Simulation summary

r²SCAN predicts that BeNb2O4 (Pm) has a unit cell volume of 74.06 Å³ and a number of atoms in the cell of 7.
PBEsol+U gives RbLiHfF6 (P312) a unit cell volume (9 atoms) of 154.1 Å³ and a volume per atom of 17.12 Å³.
PBE gives ScTaO$_4$ (P$\bar{4}$m2) a cell volume V (Z = 1) of 64.90 Å³ and a volume per atom of 10.82 Å³.
r²SCAN gives MgZnCd2O4 (Cmc21) a volume of the unit cell of 447.0 Å³, a number of formula units Z of 4 and a volume per atom of 13.97 Å³.
LDA predicts that PuRu$_2$ (P6$_3$/mmc) has a unit-cell volume (Z = 4) of 195.9 Å³ and a volume per atom of 16.32 Å³.
MACE-MPA-0 (machine-learned potential) predicts that TiNiAl$_2$ (Fm$\bar{3}$m) has a unit-cell volume of 220.3 Å³ and a number of formula units Z of 4.
PBE gives MoP (I4$_1$md) a volume of the conventional unit cell of 116.7 Å³ and a number of atoms in the cell of 8.
optB88-vdW gives GeSi3 (P2/m) a cell volume V of 170.2 Å³, a number of formula units Z of 2 and a volume per atom of 21.28 Å³.
PBEsol predicts that InGa2As2Sb (Imm2) has a cell volume of 315.3 Å³, a number of atoms in the cell of 12 and a volume per atom of 26.28 Å³.
r²SCAN predicts that BeB6As3 (R-3) has a cell volume (hexagonal axes, Z = 6) of 733.8 Å³.
rSCAN predicts that InGa$_2$As$_3$ (P3m1) has a volume of the conventional unit cell (6 atoms) of 148.1 Å³ and a volume per atom of 24.68 Å³.
r²SCAN+U+rVV10 gives TlFe2Br8 (C2/m) a conventional cell volume (Z = 2) of 714.8 Å³.
HSE06 predicts that TeO$_2$ (C2) (remark: doubtful: it relaxed to a cell whose proportions differ from the given one's by over 8%) has a cell volume V (12 atoms) of 194.5 Å³.
SevenNet-l3i5 (machine-learned potential) gives MgAgS$_2$O$_6$ (C2/m) a cell volume of 297.3 Å³ and a number of atoms in the cell of 20.
HSE06 predicts that TiZrCu2 (P4mm) has a conventional cell volume of 63.64 Å³ and a number of formula units Z of 1.
HSE06+D3(BJ) predicts that TeOS (P2$_1$/m) has a volume of the unit cell of 105.4 Å³ and a number of formula units Z of 2.
r²SCAN+rVV10 predicts that GeSSe (P3m1) has a unit-cell volume of 64.17 Å³, a number of formula units Z of 1 and a volume per atom of 21.39 Å³.
r²SCAN predicts that InN has a unit cell volume (Z = 2) of 62.55 Å³ and a volume per atom of 15.64 Å³.
HSE06+D3 predicts that Ga$_2$I$_3$ (P2$_1$/c) has a cell volume (20 atoms) of 721.6 Å³.
PBEsol predicts that LiNO3 (R-3c) has a unit cell volume (hexagonal axes, 30 atoms) of 283.4 Å³ and a volume per atom of 9.448 Å³.
r²SCAN predicts that WSe$_3$ (P$\bar{4}$2$_1$m) has a conventional cell volume (Z = 4) of 627.2 Å³.
r²SCAN gives CeTh$_3$O$_8$ (Pm$\bar{3}$m) a cell volume V (12 atoms) of 172.2 Å³.
r²SCAN predicts that NbNi$_2$B$_2$ (I4/mmm) has a cell volume (Z = 2) of 96.50 Å³ and a volume per atom of 9.650 Å³.
AM05 gives cassiterite (SnO$_2$) a unit-cell volume (Z = 2) of 75.68 Å³.
mBEEF predicts that Sc$_2$SnAs (R$\bar{3}$m) has a cell volume V (hexagonal axes) of 271.7 Å³ and a number of formula units Z of 3.
r²SCAN gives CoAlGe (P4/nmm) a unit cell volume of 84.30 Å³ and a number of atoms in the cell of 6.
r²SCAN predicts that Hf$_6$Al$_7$ (R$\bar{3}$m) has a cell volume (hexagonal axes, Z = 3) of 705.9 Å³.
MACE-MPA-0 (machine-learned potential) predicts that Y$_2$ZrC$_3$ (P$\bar{3}$m1) has a conventional cell volume of 91.77 Å³, a number of formula units Z of 1 and a volume per atom of 15.29 Å³.
HSE06+D3 predicts that NaBO$_2$ (R$\bar{3}$c) has a unit-cell volume (hexagonal axes) of 753.1 Å³ and a number of atoms in the cell of 72.
MACE-MPA-0 (machine-learned potential) gives HfNbTi$_2$O$_8$ (Pmmm) a cell volume V (Z = 1) of 139.9 Å³.
LDA gives RuPt (P-6m2) a volume of the unit cell (Z = 1) of 27.94 Å³ and a volume per atom of 13.97 Å³.
r²SCAN gives Hf$_3$C$_2$Sb (P6$_3$/mmc) a cell volume (12 atoms) of 187.8 Å³.